Computed values

We ran LDA on orthorhombic copper germanate (remark: not the ground state; doubtful: it includes the strain energy of another functional's geometry) and found that its enthalpy of formation is -1.4 eV per atom.